Compound, Space group, Functional, Result
Zr₆AlGa₂N₃, C2/m, r2SCAN, crystallographic density Dx 6.462 g/cm³; mean distance to the closest neighbouring atom 2.434 Å; unit cell dimension a 5.635 Å; b-axis lattice constant 9.751 Å; unit-cell edge length c 7.313 Å; conventional unit-cell parameter β 104.8 °
Mg₄Cd₂Pb₃, Immm, r2SCAN, crystallographic density Dx 6.38 g/cm³; energy relative to competing phases 52 meV/atom; crystal binding energy relative to isolated atoms 2.00 eV per atom; density of states at the Fermi energy 0.19 per eV per atom
Mg2FeO3(OH)2, P63/mmc, r²SCAN+rVV10, crystallographic density Dx 3.42 g/cm³; energy relative to competing phases 29 meV/atom; crystal binding energy relative to isolated atoms 4.72 eV per atom